First-principles data

tetragonal La2Pd4Si3Zn [P-4m2] / r2SCAN meta-GGA / width of the hyperbolic region: 0.00 eV / mean ε2 over 800–2500 nm (interband only, no Drude term): 34
orthorhombic PtTh3 [Cmcm] / r2SCAN meta-GGA / width of the hyperbolic region: 0.00 eV / mean ε2 over 800–2500 nm (interband only, no Drude term): 77
NbNi9Ga2 [P4/mmm] / r2SCAN meta-GGA / width of the hyperbolic region: 0.00 eV / mean ε2 over 800–2500 nm (interband only, no Drude term): 58
tetragonal Hf2NbTe [P4/mmm] / r2SCAN meta-GGA / width of the hyperbolic region: 0.00 eV / mean ε2 over 800–2500 nm (interband only, no Drude term): 34